Calculated properties

Calculations on Cu2Be4S3 (space group P-4m2, no. 115) with PBE yield a unit-cell volume of 125.8 Å³ and a number of formula units Z of 1.
Calculations on MoN (space group P63/mmc) with PBEsol yield a conventional cell volume (Z = 4) of 78.84 Å³.
With r2SCAN, we obtain for KPb5F11 (space group Amm2, no. 38) a volume of the unit cell of 587.2 Å³ and a number of formula units Z of 2.
With revPBE, we obtain for Ruddlesden-Popper strontium orthotitanate a unit cell volume (Z = 2) of 198.8 Å³ and a volume per atom of 14.20 Å³.
Calculations on DyCuBi2 (space group P4/nmm, no. 129) with r2SCAN yield a volume of the unit cell of 195.6 Å³ and a number of formula units Z of 2.
With r2SCAN, we obtain for LuMn2 (space group Cmcm, no. 63) a cell volume V of 439.0 Å³ and a number of formula units Z of 8.
With r2SCAN, we obtain for BaTa2As2 (space group I4/mmm, no. 139) a unit cell volume of 233.7 Å³, a number of atoms in the cell of 10 and a volume per atom of 23.37 Å³.
With PET-MAD-S 1.6 (machine-learned potential), we obtain for Ba2Cu2PAs (space group P-6m2, no. 187) a volume of the conventional unit cell of 145.4 Å³ and a number of formula units Z of 1.
With PBE+U, we obtain for Sr2TiTaO6 (space group P4/mmm, no. 123) a unit cell volume (Z = 1) of 130.4 Å³.
Calculations on CoCuSn8 (space group C222) with MACE-MPA-0 (machine-learned potential) yield a unit cell volume of 469.8 Å³ and a number of formula units Z of 2.
With HSE06, we obtain for Mo3Rh2Pt (space group P-6m2) a unit cell volume of 87.23 Å³ and a number of atoms in the cell of 6.
With r2SCAN+D3(BJ), we obtain for ZrPtSe2Te2 (space group Cm, no. 8) a unit-cell volume of 308.3 Å³ and a number of formula units Z of 2.
With HSE06, we obtain for InGaBP3 (space group Cm, no. 8) a volume of the conventional unit cell (Z = 2) of 221.9 Å³.
Calculations on AgIn5S8 (space group F-43m) with PET-MAD-S 1.6 (machine-learned potential) yield a volume of the conventional unit cell of 1286 Å³ and a number of formula units Z of 4.
With r2SCAN, we obtain for Pu3PN3 (space group R-3, no. 148) a unit cell volume (hexagonal axes) of 767.3 Å³ and a number of atoms in the cell of 42.
With PET-MAD-S 1.6 (machine-learned potential), we obtain for Ba3SrCd4Sb4Br4 (space group Pm, no. 6) a unit cell volume of 550.5 Å³, a number of atoms in the cell of 16 and a volume per atom of 34.41 Å³.
With WC, we obtain for Cs2GeClBr3 (space group Immm) a unit cell volume of 514.4 Å³ and a number of atoms in the cell of 14.
Calculations on InGaAl2Sb4 (space group Pm, no. 6) with PET-OMat-S (machine-learned potential) yield a cell volume of 253.7 Å³ and a number of atoms in the cell of 8.
Calculations on BaAg2Te2 (space group Pnma, no. 62) with r2SCAN yield a unit cell volume (Z = 4) of 607.6 Å³ and a volume per atom of 30.38 Å³.
With HSE06, we obtain for BaRh2Ga3 (space group P6/mmm) a volume of the conventional unit cell (6 atoms) of 116.0 Å³.
Calculations on AuCuSn2 (space group P312, no. 149) with PET-OMAD-S (machine-learned potential) yield a volume of the unit cell (Z = 3) of 245.3 Å³ and a volume per atom of 20.44 Å³.
Calculations on Mg2Y2Au2AgZn (space group P-4m2, no. 115) with r2SCAN+SOC yield a volume of the unit cell of 162.2 Å³, a number of formula units Z of 1 and a volume per atom of 20.27 Å³.
With r2SCAN, we obtain for Ca2Au4Ga3 (space group C2/m, no. 12) a cell volume of 355.0 Å³ and a number of atoms in the cell of 18.
Calculations on BeSnGe2P4 (space group I-4, no. 82) with TM (remark: doubtful: it relaxed to a cell whose proportions differ from the given one's by over 8%) yield a cell volume V of 314.2 Å³ and a number of formula units Z of 2.